Calculated properties

r2SCAN meta-GGA gives Cu3Si in P63/mmc a resistivity times mean free path along worst axis of 10.2 ×10⁻¹⁶ Ω m². r2SCAN meta-GGA predicts that a (011̄1)-oriented CHf₂ surface in P3̄m1 has a surface energy of 2.03 J/m2. r2SCAN+rVV10 gives AsBa in P6̄m2 a shear modulus of 17.4 GPa, a Young's modulus of 44.9 GPa, a Poisson ratio of 0.29, a density of 4.92 g/cm³, a hydrostatic bulk modulus of 34.6 GPa and a universal anisotropy index of 0.39. PET-OMat-S (machine-learned potential) gives Co₄GaMn₃ in P4/mmm a volume of 11.6 Å³/atom.